DFT results

1. Na<sub>3</sub>O<sub>8</sub>TcY<sub>3</sub> (#166): r²SCAN unit cell volume (hexagonal axes) 630.5 Å³, number of atoms in the cell 45
2. CRu<sub>7</sub> (#166): r²SCAN cell volume (hexagonal axes) 609.1 Å³, number of atoms in the cell 48, volume per atom 12.69 Å³
3. zinc-blende GaSb (F-43m): PBEsol cell volume 228.3 Å³, number of formula units Z 4
4. MgIn3 (Pm-3m): r²SCAN volume of the conventional unit cell 97.16 Å³, number of atoms in the cell 4, volume per atom 24.29 Å³
5. Al<sub>9</sub>Mn<sub>2</sub> (#14): r²SCAN unit cell volume (Z = 2) 338.8 Å³
6. antifluorite Li2S (Fm-3m): PET-MAD-S 1.6+D3(BJ) (machine-learned potential) volume of the unit cell (12 atoms) 178.2 Å³
7. RbAgF2 (R-3m): PET-MAD-S 1.6+D3(BJ) (machine-learned potential) unit cell volume (hexagonal axes) 284.0 Å³, number of atoms in the cell 12
8. Ba2La5Cu12 (R-3m): r²SCAN volume of the conventional unit cell (hexagonal axes) 1345 Å³, number of atoms in the cell 57, volume per atom 23.60 Å³
9. Li<sub>3</sub>NNi (#221): PBEsol unit cell volume (Z = 1) 54.35 Å³, volume per atom 10.87 Å³
10. O<sub>6</sub>TiZr<sub>2</sub> (#136): r²SCAN conventional cell volume 216.2 Å³, number of formula units Z 2
11. GdPtZn<sub>2</sub> (#139): r²SCAN unit cell volume (Z = 2) 138.3 Å³
12. Cl<sub>6</sub>CsInKLi (#156): r2SCAN+D3(BJ)-ATM cell volume (Z = 1) 272.9 Å³
13. NiPdPt<sub>10</sub> (#8): r²SCAN (remark: doubtful) unit-cell volume 362.1 Å³, number of formula units Z 2
14. hexagonal tantalum diboride: vdW-DF2 cell volume V 28.77 Å³, number of formula units Z 1, volume per atom 9.590 Å³
15. Ta3AlSi5 (C2): r²SCAN cell volume (18 atoms) 264.8 Å³
16. ordered Cd<sub>0.5</sub>Mg<sub>0.5</sub>MoO<sub>4</sub> (#3): LDA volume of the unit cell 135.2 Å³, number of atoms in the cell 12
17. cadmium pyroantimonate (Cd<sub>2</sub>Sb<sub>2</sub>O<sub>7</sub>) (#227): HSE06 unit cell volume (Z = 8) 1089 Å³
18. Ni<sub>3</sub>Pt<sub>4</sub>Sb (#139): r²SCAN unit cell volume (Z = 2) 227.7 Å³
19. BiCSc<sub>2</sub> (#166): r²SCAN cell volume (hexagonal axes) 226.4 Å³, number of formula units Z 3
20. D03 Fe3Ga (Fm-3m): optB88-vdW unit cell volume (16 atoms) 189.1 Å³, volume per atom 11.82 Å³
21. YURh4B4C2 (Cmmm): PBEsol volume of the conventional unit cell (Z = 2) 286.5 Å³
22. CsTaTe₃ (P6₃/mmc): r2SCAN+rVV10 cell volume V 356.0 Å³, number of atoms in the cell 10
23. Li<sub>4</sub>MgO<sub>6</sub>Se (#5): r²SCAN unit cell volume (24 atoms) 206.9 Å³
24. GeO<sub>6</sub>Si<sub>2</sub> (#21): PBEsol unit-cell volume 263.8 Å³, number of formula units Z 2, volume per atom 14.66 Å³
25. Ca<sub>2</sub>InPd (#123): PET-OMat-S (machine-learned potential) (remark: doubtful: it relaxed to a cell whose proportions differ from the given one's by over 8%) volume of the conventional unit cell 101.2 Å³, number of formula units Z 1
26. ordered Hg<sub>0.5</sub>Zn<sub>0.5</sub>Se<sub>0.5</sub>Te<sub>0.5</sub> (#160): MACE-MPA-0 (machine-learned potential) unit cell volume (hexagonal axes) 362.8 Å³, number of atoms in the cell 12, volume per atom 30.23 Å³
27. Ge<sub>2</sub>RuSn<sub>3</sub>Y<sub>3</sub> (#189): r²SCAN conventional cell volume 201.9 Å³, number of formula units Z 1, volume per atom 22.43 Å³
28. CScTeY (#164): PBEsol cell volume (8 atoms) 156.6 Å³
29. ZrRh3B (Pm-3m): rSCAN conventional cell volume 69.88 Å³, number of atoms in the cell 5
30. AuCuK<sub>4</sub>Sb<sub>2</sub> (#12): r2SCAN+rVV10 cell volume V 513.3 Å³, number of atoms in the cell 16
31. NbTa<sub>2</sub>W<sub>5</sub> (#69): r²SCAN unit cell volume (Z = 4) 529.0 Å³
32. AgBiSTe (P4/nmm): PET-MAD-S 1.6 (machine-learned potential) cell volume V (Z = 2) 207.2 Å³, volume per atom 25.90 Å³